Computed values

With r²SCAN, we obtain for BaLaSi2 (space group #63) a unit cell volume of 474.9 Å³ and a number of formula units Z of 4.